First-principles data

We ran r2SCAN on D019 MgCd₃ and found that its mean net atomic charge of Mg from Bader analysis is 1.52 e and its mean net atomic charge of Cd from Bader analysis is -0.51 e.
When Cs₃Mn₂Br₈ (R3̄m, rhombohedral) is calculated with r2SCAN+U+rVV10, the mean net atomic charge of Cs from Bader analysis is 0.86 e, the mean net atomic charge of Mn from Bader analysis is 1.32 e and the mean net atomic charge of Br from Bader analysis is -0.65 e.
We ran r2SCAN+rVV10 on C₁₂H₈Eu₂N₄O₁₄ (C2/c, monoclinic) and found that its mean net atomic charge of Eu from Bader analysis is 2.24 e, its mean net atomic charge of C from Bader analysis is 1.22 e, its mean net atomic charge of O from Bader analysis is -1.27 e, its mean net atomic charge of N from Bader analysis is -1.32 e and its mean net atomic charge of H from Bader analysis is 0.49 e.
We ran r2SCAN+rVV10 on Rb4At3Br (Cmmm) and found that its mean net atomic charge of Rb from Bader analysis is 0.82 e, its mean net atomic charge of At from Bader analysis is -0.80 e and its mean net atomic charge of Br from Bader analysis is -0.86 e.
We ran r2SCAN+rVV10 on Tl₂(SH)Br (P2₁/m, monoclinic) and found that its mean net atomic charge of Tl from Bader analysis is 0.62 e, its mean net atomic charge of H from Bader analysis is -0.03 e, its mean net atomic charge of S from Bader analysis is -0.55 e and its mean net atomic charge of Br from Bader analysis is -0.67 e.
We ran r2SCAN on Dy₂O₂(SO₄) (dysprosium oxysulfate) (C2/c, monoclinic) and found that its mean net atomic charge of Dy from Bader analysis is 2.23 e, its mean net atomic charge of S from Bader analysis is 4.10 e and its mean net atomic charge of O from Bader analysis is -1.43 e.
We ran r2SCAN on LaAg₁₀Al₂ (Fmmm, orthorhombic) and found that its mean net atomic charge of La from Bader analysis is 1.60 e, its mean net atomic charge of Ag from Bader analysis is -0.34 e and its mean net atomic charge of Al from Bader analysis is 0.90 e.
When Y₄PdAg₂Ga (R3̄m, rhombohedral) is calculated with r2SCAN, the mean net atomic charge of Y from Bader analysis is 1.58 e, the mean net atomic charge of Pd from Bader analysis is -1.91 e, the mean net atomic charge of Ag from Bader analysis is -1.44 e and the mean net atomic charge of Ga from Bader analysis is -1.55 e.
When MnPd₁₄Zn (Amm2, orthorhombic) is calculated with r2SCAN, the mean net atomic charge of Mn from Bader analysis is 0.94 e, the mean net atomic charge of Pd from Bader analysis is -0.10 e and the mean net atomic charge of Zn from Bader analysis is 0.49 e.
We ran r2SCAN+rVV10 on C₁₆H₁₂BF₄FeNO₂ (P1̄, triclinic) and found that its mean net atomic charge of N from Bader analysis is -1.30 e, its mean net atomic charge of H from Bader analysis is 0.11 e, its mean net atomic charge of Fe from Bader analysis is 0.99 e, its mean net atomic charge of B from Bader analysis is 2.52 e, its mean net atomic charge of C from Bader analysis is 0.14 e and its mean net atomic charge of O from Bader analysis is -1.19 e.
When ScCuAu₂ (Pmmn, orthorhombic) is calculated with r2SCAN, the mean net atomic charge of Sc from Bader analysis is 1.69 e, the mean net atomic charge of Cu from Bader analysis is 0.03 e and the mean net atomic charge of Au from Bader analysis is -0.86 e.
When BaNi₅Sb₃ (Cmcm, orthorhombic) is calculated with r2SCAN, the mean net atomic charge of Ba from Bader analysis is 1.26 e, the mean net atomic charge of Ni from Bader analysis is -0.17 e and the mean net atomic charge of Sb from Bader analysis is -0.13 e.
We ran r2SCAN+rVV10 on Tl₂GeS₃ (P1̄, triclinic) and found that its mean net atomic charge of Tl from Bader analysis is 0.63 e, its mean net atomic charge of Ge from Bader analysis is 1.39 e and its mean net atomic charge of S from Bader analysis is -0.89 e.
When C₃₈H₃₄N₆O₂ (P1̄, triclinic) is calculated with r2SCAN+rVV10, the mean net atomic charge of C from Bader analysis is 0.18 e, the mean net atomic charge of H from Bader analysis is 0.11 e, the mean net atomic charge of O from Bader analysis is -1.19 e and the mean net atomic charge of N from Bader analysis is -1.35 e.
When Hf₂NbCo (P4/mmm, tetragonal) is calculated with r2SCAN, the mean net atomic charge of Hf from Bader analysis is 1.00 e, the mean net atomic charge of Nb from Bader analysis is -0.62 e and the mean net atomic charge of Co from Bader analysis is -1.39 e.
When Co₂Rh₄Ir₅ (C2/m, monoclinic) is calculated with r2SCAN, the mean net atomic charge of Co from Bader analysis is 0.48 e, the mean net atomic charge of Rh from Bader analysis is -0.05 e and the mean net atomic charge of Ir from Bader analysis is -0.15 e.